Calculations on sigma-phase Nb2Pt with DFT-r2SCAN yield an energy above hull of 4 meV/atom, a cohesive energy of 6.72 eV/atom, a states at Fermi level of 0.93 per eV per atom, an unenhanced Sommerfeld coefficient of 6.60 mJ/(mol K²), a density of 12.41 g/cm³ and a formation energy with spin-orbit coupling of -0.543 eV/atom.
With DFT-r2SCAN, we obtain for Ho2HgO4 [C2/m] a vibrational entropy (50 K) of 19.6 J/(mol K), a vibrational entropy (100 K) of 56.7 J/(mol K), a vibrational entropy (200 K) of 123.9 J/(mol K), a vibrational entropy (298 K) of 177.1 J/(mol K), a vibrational entropy (600 K) of 286.3 J/(mol K) and a vibrational entropy (1000 K) of 372.4 J/(mol K).